Simulation summary

According to r²SCAN shifted to the HSE06 gap, BaO<sub>6</sub>PdPt (space group No. 149) has a calculated onset–gap separation (E<sub>onset</sub> − E<sub>gap</sub>) of 0.26 eV, a photon energy at which the direct absorption coefficient reaches 10 μm⁻¹ of 1.29 eV and a maximum theoretical PV efficiency for a 0.5-micrometer-thick absorber (direct absorption only) of 23.9 %.
At the r²SCAN+rVV10 shifted to the HSE06 gap level, BiNaRb<sub>2</sub> (space group No. 194) shows a calculated onset–gap separation (E<sub>onset</sub> − E<sub>gap</sub>) of 0.24 eV, a photon energy at which the direct absorption coefficient reaches 10 μm⁻¹ of 1.77 eV, a direct optical absorption coefficient α at λ = 589 nm of 38 per μm and a maximum theoretical PV efficiency for a 0.5-micrometer-thick absorber (direct absorption only) of 7.4 %.
According to r²SCAN+U shifted to the HSE06 gap, BaMoO<sub>3</sub> (space group No. 20) has a calculated onset–gap separation (E<sub>onset</sub> − E<sub>gap</sub>) of 0.13 eV, a photon energy at which the direct absorption coefficient reaches 10 μm⁻¹ of 1.73 eV, a direct optical absorption coefficient α at λ = 589 nm of 23 per μm and a maximum theoretical PV efficiency for a 0.5-micrometer-thick absorber (direct absorption only) of 29.3 %.
According to r²SCAN+rVV10 shifted to the HSE06 gap, CsMnS<sub>2</sub> (space group No. 15) has a calculated onset–gap separation (E<sub>onset</sub> − E<sub>gap</sub>) of 0.21 eV, a photon energy at which the direct absorption coefficient reaches 10 μm⁻¹ of 3.07 eV, a direct optical absorption coefficient α at λ = 589 nm of 2.1 per μm and a maximum theoretical PV efficiency for a 0.5-micrometer-thick absorber (direct absorption only) of 26.2 %.
According to r²SCAN shifted to the HSE06 gap, MnNa<sub>3</sub>Se<sub>6</sub>Ti<sub>2</sub> (space group No. 2) has a calculated onset–gap separation (E<sub>onset</sub> − E<sub>gap</sub>) of 0.06 eV, a photon energy at which the direct absorption coefficient reaches 10 μm⁻¹ of 1.43 eV, a direct optical absorption coefficient α at λ = 589 nm of 17 per μm and a maximum theoretical PV efficiency for a 0.5-micrometer-thick absorber (direct absorption only) of 30.8 %.
According to r²SCAN shifted to the HSE06 gap, delafossite silver indium oxide has a calculated onset–gap separation (E<sub>onset</sub> − E<sub>gap</sub>) of 1.90 eV, a photon energy at which the direct absorption coefficient reaches 10 μm⁻¹ of 4.45 eV, a direct optical absorption coefficient α at λ = 589 nm of 0.00 per μm and a maximum theoretical PV efficiency for a 0.5-micrometer-thick absorber (direct absorption only) of 1.9 %.
According to r²SCAN+rVV10 shifted to the HSE06 gap, C<sub>14</sub>H<sub>10</sub>Li<sub>2</sub>O<sub>6</sub> (space group No. 14) has a calculated onset–gap separation (E<sub>onset</sub> − E<sub>gap</sub>) of 0.11 eV, a photon energy at which the direct absorption coefficient reaches 10 μm⁻¹ of 1.96 eV, a direct optical absorption coefficient α at λ = 589 nm of 11 per μm and a maximum theoretical PV efficiency for a 0.5-micrometer-thick absorber (direct absorption only) of 22.5 %.
At the r²SCAN+rVV10 shifted to the HSE06 gap level, Tl4Sc3USe8 (space group R-3m) shows a calculated onset–gap separation (E<sub>onset</sub> − E<sub>gap</sub>) of 0.15 eV, a photon energy at which the direct absorption coefficient reaches 10 μm⁻¹ of 1.42 eV, a direct optical absorption coefficient α at λ = 589 nm of 2.6 per μm and a maximum theoretical PV efficiency for a 0.5-micrometer-thick absorber (direct absorption only) of 22.1 %.
At the r²SCAN shifted to the HSE06 gap level, BiIr2Ti2Sb (space group Pm) shows a calculated onset–gap separation (E<sub>onset</sub> − E<sub>gap</sub>) of 0.52 eV, a photon energy at which the direct absorption coefficient reaches 10 μm⁻¹ of 2.44 eV, a direct optical absorption coefficient α at λ = 589 nm of 0.40 per μm and a maximum theoretical PV efficiency for a 0.5-micrometer-thick absorber (direct absorption only) of 14.8 %.
According to r²SCAN+rVV10 shifted to the HSE06 gap, In2AlAsSe3 (space group Cm) has a calculated onset–gap separation (E<sub>onset</sub> − E<sub>gap</sub>) of 0.50 eV, a photon energy at which the direct absorption coefficient reaches 10 μm⁻¹ of 2.90 eV, a direct optical absorption coefficient α at λ = 589 nm of 1.7 per μm and a maximum theoretical PV efficiency for a 0.5-micrometer-thick absorber (direct absorption only) of 23.1 %.
At the r²SCAN+rVV10 shifted to the HSE06 gap level, Ba<sub>2</sub>KP<sub>5</sub> (space group No. 36) shows a calculated onset–gap separation (E<sub>onset</sub> − E<sub>gap</sub>) of 0.45 eV, a photon energy at which the direct absorption coefficient reaches 10 μm⁻¹ of 1.84 eV, a direct optical absorption coefficient α at λ = 589 nm of 9.8 per μm and a maximum theoretical PV efficiency for a 0.5-micrometer-thick absorber (direct absorption only) of 19.8 %.
According to r²SCAN+rVV10 shifted to the HSE06 gap, Rb2TiSb2Se6 (space group C2/m) has a calculated onset–gap separation (E<sub>onset</sub> − E<sub>gap</sub>) of 0.04 eV, a photon energy at which the direct absorption coefficient reaches 10 μm⁻¹ of 1.10 eV and a maximum theoretical PV efficiency for a 0.5-micrometer-thick absorber (direct absorption only) of 30.4 %.
At the r²SCAN+U+rVV10 shifted to the HSE06 gap level, Cl<sub>8</sub>Mn<sub>2</sub>Pd (space group No. 12) shows a calculated onset–gap separation (E<sub>onset</sub> − E<sub>gap</sub>) of 0.03 eV, a photon energy at which the direct absorption coefficient reaches 10 μm⁻¹ of 2.00 eV and a maximum theoretical PV efficiency for a 0.5-micrometer-thick absorber (direct absorption only) of 22.8 %.
According to r²SCAN shifted to the HSE06 gap, Ga<sub>5</sub>P<sub>3</sub>Se<sub>3</sub> (space group No. 25) has a calculated onset–gap separation (E<sub>onset</sub> − E<sub>gap</sub>) of 0.74 eV, a photon energy at which the direct absorption coefficient reaches 10 μm⁻¹ of 3.28 eV, a direct optical absorption coefficient α at λ = 589 nm of 0.45 per μm and a maximum theoretical PV efficiency for a 0.5-micrometer-thick absorber (direct absorption only) of 13.9 %.
According to r²SCAN+rVV10 shifted to the HSE06 gap, Ag3InAl2Se6 (space group I-4) has a calculated onset–gap separation (E<sub>onset</sub> − E<sub>gap</sub>) of 0.15 eV, a photon energy at which the direct absorption coefficient reaches 10 μm⁻¹ of 3.08 eV, a direct optical absorption coefficient α at λ = 589 nm of 2.9 per μm and a maximum theoretical PV efficiency for a 0.5-micrometer-thick absorber (direct absorption only) of 23.0 %.
According to r²SCAN+rVV10 shifted to the HSE06 gap, C<sub>32</sub>H<sub>26</sub>N<sub>2</sub>O<sub>2</sub>S<sub>4</sub> (space group No. 2) has a calculated onset–gap separation (E<sub>onset</sub> − E<sub>gap</sub>) of 0.01 eV, a photon energy at which the direct absorption coefficient reaches 10 μm⁻¹ of 2.22 eV, a direct optical absorption coefficient α at λ = 589 nm of 0.00 per μm and a maximum theoretical PV efficiency for a 0.5-micrometer-thick absorber (direct absorption only) of 18.1 %.
According to r²SCAN shifted to the HSE06 gap with spin–orbit coupling, BiCaFS<sub>2</sub> (space group No. 129) has a calculated onset–gap separation (E<sub>onset</sub> − E<sub>gap</sub>) of 0.00 eV and a maximum theoretical PV efficiency for a 0.5-micrometer-thick absorber (direct absorption only) of 17.8 %.
According to r²SCAN+rVV10 shifted to the HSE06 gap, Br<sub>6</sub>KNaRu (space group No. 149) has a calculated onset–gap separation (E<sub>onset</sub> − E<sub>gap</sub>) of 0.07 eV, a photon energy at which the direct absorption coefficient reaches 10 μm⁻¹ of 2.48 eV, a direct optical absorption coefficient α at λ = 589 nm of 0.059 per μm and a maximum theoretical PV efficiency for a 0.5-micrometer-thick absorber (direct absorption only) of 20.4 %.
According to r²SCAN+U shifted to the HSE06 gap, MnO<sub>8</sub>Sb<sub>2</sub>V (space group No. 65) has a calculated onset–gap separation (E<sub>onset</sub> − E<sub>gap</sub>) of 0.19 eV, a photon energy at which the direct absorption coefficient reaches 10 μm⁻¹ of 4.37 eV, a direct optical absorption coefficient α at λ = 589 nm of 0.00 per μm and a maximum theoretical PV efficiency for a 0.5-micrometer-thick absorber (direct absorption only) of 8.1 %.
According to r²SCAN shifted to the HSE06 gap, N<sub>5</sub>Nd<sub>4</sub>Pr (space group No. 79) (remark: 4f levels left out) has a calculated onset–gap separation (E<sub>onset</sub> − E<sub>gap</sub>) of 0.07 eV, a photon energy at which the direct absorption coefficient reaches 10 μm⁻¹ of 1.22 eV, a direct optical absorption coefficient α at λ = 589 nm of 26 per μm and a maximum theoretical PV efficiency for a 0.5-micrometer-thick absorber (direct absorption only) of 20.2 %.
According to r²SCAN+U shifted to the HSE06 gap, Ba<sub>2</sub>MnNbO<sub>6</sub> (space group No. 139) has a calculated onset–gap separation (E<sub>onset</sub> − E<sub>gap</sub>) of 0.45 eV, a photon energy at which the direct absorption coefficient reaches 10 μm⁻¹ of 4.57 eV, a direct optical absorption coefficient α at λ = 589 nm of 0.00 per μm and a maximum theoretical PV efficiency for a 0.5-micrometer-thick absorber (direct absorption only) of 4.7 %.
At the r²SCAN+rVV10 shifted to the HSE06 gap level, RaSr2P2 (space group P-3m1) shows a calculated onset–gap separation (E<sub>onset</sub> − E<sub>gap</sub>) of 0.02 eV, a photon energy at which the direct absorption coefficient reaches 10 μm⁻¹ of 2.65 eV, a direct optical absorption coefficient α at λ = 589 nm of 0.00 per μm and a maximum theoretical PV efficiency for a 0.5-micrometer-thick absorber (direct absorption only) of 19.1 %.
According to r²SCAN+rVV10 shifted to the HSE06 gap, NaCu2TaSe4 (space group P-42m) has a calculated onset–gap separation (E<sub>onset</sub> − E<sub>gap</sub>) of 0.47 eV, a photon energy at which the direct absorption coefficient reaches 10 μm⁻¹ of 3.36 eV, a direct optical absorption coefficient α at λ = 589 nm of 0.00 per μm and a maximum theoretical PV efficiency for a 0.5-micrometer-thick absorber (direct absorption only) of 4.6 %.
According to r²SCAN+rVV10 shifted to the HSE06 gap, LaZn3As3 (space group P63/m) has a calculated onset–gap separation (E<sub>onset</sub> − E<sub>gap</sub>) of 0.37 eV, a photon energy at which the direct absorption coefficient reaches 10 μm⁻¹ of 1.66 eV, a direct optical absorption coefficient α at λ = 589 nm of 13 per μm and a maximum theoretical PV efficiency for a 0.5-micrometer-thick absorber (direct absorption only) of 20.5 %.